Simulation summary

Within r²SCAN, BrCaO2 in C2/m, #12 is found to have an E above hull of 80 meV per atom, a cohesive energy E_c of 3.88 eV per atom and a theoretical density of 3.20 g/cm^3.